{"formula": "Ni₃In₂Se₂", "sg": "R3̄m", "case": "(112̄0) biaxial strain, ε = -1.5%", "xc": "GGA-PBEsol", "remark": "without LO-TO splitting", "highest zone-center phonon frequency [cm⁻¹]": 345}
{"formula": "CaZn₂P₂", "sg": "P3̄m1", "case": "at the r2SCAN geometry", "xc": "G0W0 from r²SCAN", "computed band gap [eV]": 1.77}
{"formula": "Mg₁₄CoGa", "sg": "Amm2", "xc": "r2SCAN meta-GGA", "field gradient Vzz (Co) [×10²¹ V/m²]": -1.91, "field gradient's asymmetry (Co)": 0.40, "quadrupole coupling size (Co) [MHz]": 19.3, "highest NQR line (Co) [MHz]": 4.08, "field gradient Vzz (Ga) [×10²¹ V/m²]": -0.96, "field gradient's asymmetry (Ga)": 0.97}
{"formula": "SnGeSi₄", "sg": "I4̄m2", "case": "(001) biaxial strain, ε = -1.5%", "xc": "GFN1-xTB (tight binding)", "volume [Å³ per atom]": 23.5}